Computed values

Sr3InGa3 (C2/m) / r²SCAN / principal component of the electric field gradient at the indium site: -2.86 ×10²¹ V/m² / EFG asymmetry parameter η at the In site: 0.66 / In quadrupolar coupling magnitude: 53.3 MHz / position of the highest-frequency peak in the indium NQR spectrum: 8.57 MHz
CuCa2N (Cmcm, no. 63) / r²SCAN / principal component of the electric field gradient at the copper site: -3.34 ×10²¹ V/m² / EFG asymmetry parameter η at the Cu site: 0.83 / Cu quadrupolar coupling magnitude: 17.8 MHz / position of the highest-frequency peak in the copper NQR spectrum: 9.84 MHz / principal component of the electric field gradient at the nitrogen site: -0.92 ×10²¹ V/m² / EFG asymmetry parameter η at the N site: 0.52
Co8La3SrP8 (P4/mmm, no. 123) / r²SCAN / principal component of the electric field gradient at the strontium site: -2.77 ×10²¹ V/m² / EFG asymmetry parameter η at the Sr site: 0.00 / Sr quadrupolar coupling magnitude: 20.4 MHz / position of the highest-frequency peak in the strontium NQR spectrum: 3.40 MHz
LuKP2S6 (P-1, no. 2) / r²SCAN / principal component of the electric field gradient at the potassium site: 0.58 ×10²¹ V/m² / EFG asymmetry parameter η at the K site: 0.36 / K quadrupolar coupling magnitude: 0.841 MHz / position of the highest-frequency peak in the potassium NQR spectrum: 0.429 MHz / principal component of the electric field gradient at the lutetium site: 10.6 ×10²¹ V/m² / EFG asymmetry parameter η at the Lu site: 0.26